First-principles data

Task: estimate the r²SCAN result for PtAu2ZrO5 (Pnma).
Answer: magnetic moment per formula unit 0.00 μB

Task: estimate the GGA-PBE result for V2WMoTe8 (P3m1) (remark: another spin order may be lower).
Answer: magnetic moment 1.62 μB per formula unit

Q: What does HSEsol give for In3AlSb4 (P-43m)?
A: The total spin moment is 0.00 μB/formula unit.

Q: What does r2SCAN+rVV10 give for Mn2Au2Te (Cmcm)?
A: The total spin moment is 0.00 μB per formula unit.

Task: estimate the r2SCAN+rVV10 result for PbHgCl6 (C2).
Answer: total spin moment per formula unit 0.00 μB

Q: What does r²SCAN give for chalcopyrite-ordered Ga2SbAs?
A: The total spin moment is 0.00 μB per formula unit.

Task: estimate the r2SCAN+rVV10 result for LiCuTe (F-43m).
Answer: magnetic moment 0.00 μB per formula unit

Task: estimate the rev-vdW-DF2 result for (CF4)(ClF) (R3m).
Answer: net magnetic moment 0.00 μB/formula unit

Q: What does optB86b-vdW give for Li2SeO3 (C2/m)?
A: The magnetic moment is 0.00 μB per formula unit.

Task: estimate the r2SCANh result for Nb2V4O9 (P-3c1).
Answer: total magnetic moment 0.00 μB per formula unit

Q: What does r²SCAN give for Na2SnTeO6 (P21/c)?
A: The net magnetic moment is 0.00 μB per formula unit.

Task: estimate the HSE06+D3 result for SiSe15O32 (Cm).
Answer: net magnetic moment 0.00 μB per formula unit